Simulation summary

| crystal | space group | functional | rms displacement along one axis (P, 0 K) [pm] | rms displacement along one axis (P, 300 K) [pm] | rms displacement along one axis (Zn, 0 K) [pm] | rms displacement along one axis (Zn, 300 K) [pm] |
|---|---|---|---|---|---|---|
| alpha-ZnP2 | P43212 | r²SCAN | 4.7 | 7.9 | 4.5 | 9.0 |